Calculated properties

Within DFT (LDA), CaMg9Fe2 (P6/mmm) (remark: another spin order may be lower) is found to have a M_tot per f.u. of 4.76 μB.
tetragonal Se7Y4 (P-42m, no. 111) was studied in optB86b-vdW, where its M_tot per f.u. equals 0.00 μB.
tetragonal AlRu3Si2 (P4/mmm, no. 123) was studied in DFT-r2SCAN, where its M_tot per f.u. equals 0.00 μB.
Within r2SCAN+rVV10, BiPaS4 (Pmc21) is found to have a M_tot per f.u. of 0.00 μB.
Within DFT-r2SCAN, tetragonal Ni3Pd (P4/mmm, no. 123) is found to have a M_tot per f.u. of 2.41 μB.
TiMoCo2Si2 (Pmn21) was studied in r2SCAN+rVV10, where its M_tot per f.u. equals 0.00 μB.
trigonal CrPtTe4 (P-3m1, no. 164) was studied in DFT-PBE (remark: another spin order may be lower), where its M_tot per f.u. equals 2.74 μB.
Within DFT-PBE, rhombohedral Al3La2Ru (R-3m, no. 166) is found to have a M_tot per f.u. of 0.00 μB.
monoclinic As4Ba3Mo2 (Pm, no. 6) was studied in DFT-r2SCAN, where its M_tot per f.u. equals 0.00 μB.
Within rev-vdW-DF2+SOC, trigonal CoH6K2Zn (P-3m1, no. 164) (remark: another spin order may be lower) is found to have a M_tot per f.u. of 0.57 μB.
cubic AlCo3 (Pm-3m, no. 221) was studied in DFT-PBEsol, where its M_tot per f.u. equals 3.87 μB.
grossite Al4CaO7 was studied in DFT-HSE06, where its M_tot per f.u. equals 0.00 μB.